Simulation summary

Q: What does r²SCAN+rVV10 give for HgMoTe in No. 69?
A: The unit cell volume (72 atoms) is 1849 Å³ and the volume per atom is 25.68 Å³.

Task: estimate the PET-OMAD-S (machine-learned potential) result for Sr<sub>3</sub>S<sub>2</sub>Te in No. 164.
Answer: unit cell volume (6 atoms) 176.6 Å³

Task: estimate the r²SCAN+D4 result for MgCdZn<sub>3</sub>S<sub>5</sub> in No. 160.
Answer: conventional cell volume (hexagonal axes) 630.9 Å³ and number of formula units Z 3

Task: estimate the r²SCAN result for Ga<sub>6</sub>O in No. 166.
Answer: unit cell volume (hexagonal axes) 857.1 Å³ and number of formula units Z 6

Task: estimate the HSE06 result for B1 gallium nitride.
Answer: unit cell volume (Z = 4) 74.56 Å³

Q: What does r²SCAN give for PtPdNi<sub>2</sub> in No. 65?
A: The conventional cell volume is 104.4 Å³ and the number of atoms in the cell is 8.

Q: What does PET-MAD-S 1.6 (machine-learned potential) give for LiCu<sub>3</sub>TiTe<sub>4</sub> in No. 215?
A: The unit cell volume (9 atoms) is 226.2 Å³.

Task: estimate the r²SCAN result for LuTi<sub>5</sub>Pt<sub>5</sub>AuGe<sub>6</sub> in No. 25.
Answer: unit-cell volume 327.6 Å³, number of formula units Z 1 and volume per atom 18.20 Å³